First-principles data

According to DFT-r2SCAN, Sc3GaO [Pm-3m] has a scandium electric field gradient (Vzz) of -2.92 ×10²¹ V/m², a quadrupole asymmetry parameter for scandium of 0.00, a magnitude of e²qQ/h at the Sc site of 15.5 MHz, a frequency of the uppermost Sc NQR line of 3.33 MHz, a gallium electric field gradient (Vzz) of 0.00 ×10²¹ V/m² and an oxygen electric field gradient (Vzz) of 0.00 ×10²¹ V/m².
At the DFT-r2SCAN level, Ti3MnIr4 [P4/mmm] shows a manganese electric field gradient (Vzz) of 0.52 ×10²¹ V/m², a magnitude of e²qQ/h at the Mn site of 4.16 MHz and a frequency of the uppermost Mn NQR line of 1.25 MHz.
At the r²SCAN+rVV10 level, RbLiTiTe3 [P21/m] shows a rubidium electric field gradient (Vzz) of -2.12 ×10²¹ V/m², a quadrupole asymmetry parameter for rubidium of 0.47, a magnitude of e²qQ/h at the Rb site of 6.83 MHz, a frequency of the uppermost Rb NQR line of 3.54 MHz, a lithium electric field gradient (Vzz) of -0.025 ×10²¹ V/m² and a quadrupole asymmetry parameter for lithium of 0.11.
At the DFT-r2SCAN level, Mg4CuAu2 [R-3m] shows a copper electric field gradient (Vzz) of 0.40 ×10²¹ V/m², a quadrupole asymmetry parameter for copper of 0.00, a magnitude of e²qQ/h at the Cu site of 2.12 MHz and a frequency of the uppermost Cu NQR line of 1.06 MHz.
According to DFT-r2SCAN, LiCe(BH4)3Cl [I-43m] has a boron electric field gradient (Vzz) of -0.57 ×10²¹ V/m², a quadrupole asymmetry parameter for boron of 0.15, a magnitude of e²qQ/h at the B site of 0.557 MHz, a frequency of the uppermost B NQR line of 0.280 MHz, a chlorine electric field gradient (Vzz) of -1.85 ×10²¹ V/m² and a quadrupole asymmetry parameter for chlorine of 0.00.
According to r²SCAN+rVV10, Y6P2Te3Se [C2/m] has a phosphorus electric field gradient (Vzz) of 0.28 ×10²¹ V/m², a quadrupole asymmetry parameter for phosphorus of 0.98, a selenium electric field gradient (Vzz) of -1.22 ×10²¹ V/m² and a quadrupole asymmetry parameter for selenium of 0.88.
At the DFT-r2SCAN level, Ti2W2Mn [I4/mmm] shows a manganese electric field gradient (Vzz) of -1.28 ×10²¹ V/m², a quadrupole asymmetry parameter for manganese of 0.00, a magnitude of e²qQ/h at the Mn site of 10.2 MHz and a frequency of the uppermost Mn NQR line of 3.05 MHz.
According to DFT-r2SCAN, Pd4CuTe [Cmcm] has a copper electric field gradient (Vzz) of -1.64 ×10²¹ V/m², a quadrupole asymmetry parameter for copper of 0.80, a magnitude of e²qQ/h at the Cu site of 8.72 MHz, a frequency of the uppermost Cu NQR line of 4.80 MHz, a tellurium electric field gradient (Vzz) of -4.70 ×10²¹ V/m² and a quadrupole asymmetry parameter for tellurium of 0.26.
At the DFT-r2SCAN level, WCrNiIr [Pmmm] shows a tungsten electric field gradient (Vzz) of 6.91 ×10²¹ V/m², a chromium electric field gradient (Vzz) of -2.92 ×10²¹ V/m², a quadrupole asymmetry parameter for chromium of 0.05, a magnitude of e²qQ/h at the Cr site of 10.6 MHz and a frequency of the uppermost Cr NQR line of 5.30 MHz.
According to DFT-r2SCAN, Ti2Fe2Zn [Immm] has a zinc electric field gradient (Vzz) of 7.32 ×10²¹ V/m², a quadrupole asymmetry parameter for zinc of 0.74, a magnitude of e²qQ/h at the Zn site of 21.6 MHz and a frequency of the uppermost Zn NQR line of 5.97 MHz.
At the DFT-r2SCAN level, Ag3PSe4 [P-43n] shows a silver electric field gradient (Vzz) of 12.4 ×10²¹ V/m², a quadrupole asymmetry parameter for silver of 0.00, a phosphorus electric field gradient (Vzz) of 0.00 ×10²¹ V/m², a selenium electric field gradient (Vzz) of 43.7 ×10²¹ V/m² and a quadrupole asymmetry parameter for selenium of 0.00.
At the DFT-r2SCAN level, BaCu2Ga3 [Cmcm] shows a barium electric field gradient (Vzz) of -10.9 ×10²¹ V/m², a quadrupole asymmetry parameter for barium of 0.18, a magnitude of e²qQ/h at the Ba site of 62.2 MHz, a frequency of the uppermost Ba NQR line of 31.3 MHz, a copper electric field gradient (Vzz) of -1.61 ×10²¹ V/m² and a quadrupole asymmetry parameter for copper of 0.75.